When cubic TmHfN2 (Fd-3m) is calculated with r²SCAN (remark: 4f moments left out), the magnetic moment is 0.00 μB/formula unit.

When rhombohedral V3InO6 (R3) is calculated with LDA (remark: another spin order may be lower), the magnetic moment is 6.00 μB/formula unit.

When orthorhombic SnIrO4 (Cmmm) is calculated with r²SCAN, the magnetic moment is 0.00 μB/formula unit.

We ran r2SCAN+rVV10 on KV2Te3 (P21/m) and found that its magnetic moment is 0.00 μB/formula unit.

We ran LDA on trigonal SrFe2Se6 (P-31m) (remark: doubtful: the cell's symmetry or starting geometry may have kept it from a lower structure; another spin order may be lower) and found that its magnetic moment is 1.03 μB/formula unit.

When orthorhombic Sr4Ag3Zn (Pmm2) is calculated with r²SCAN, the magnetic moment is 0.00 μB/formula unit.

We ran TASK on cubic CrCu2Pd (Fm-3m) (remark: not the ground state) and found that its magnetic moment is 4.52 μB/formula unit.

When half-Heusler HfIrSb is calculated with r2SCAN+rVV10, the magnetic moment is 0.00 μB/formula unit.

We ran HSE06 on orthorhombic MnFe4Pt3Pd4 (Pmmm) (remark: not the ground state) and found that its magnetic moment is 20.48 μB/formula unit.

We ran r²SCAN on tetragonal BaInGa3 (I4mm) and found that its magnetic moment is 0.00 μB/formula unit.

We ran r2SCAN+rVV10 on orthorhombic Ti2MnNiGe2 (Pmn21) and found that its magnetic moment is 0.00 μB/formula unit.

When rhombohedral GePBr7 (R3m) is calculated with r2SCAN+rVV10, the magnetic moment is 0.00 μB/formula unit.

When Gd8Cr7O24 (P-1) is calculated with r²SCAN (remark: the magnetic order is undecided), the magnetic moment is 28.00 μB/formula unit.

When hexagonal Hf2TiMnAl3 (P6mm) is calculated with WC (remark: doubtful; another spin order may be lower), the magnetic moment is 1.39 μB/formula unit.

We ran r²SCAN on trigonal Gd2Mg2O5 (P-3m1) and found that its magnetic moment is 0.00 μB/formula unit.

When rhombohedral Fe7Co (R-3m) is calculated with HSE06, the magnetic moment is 21.89 μB/formula unit.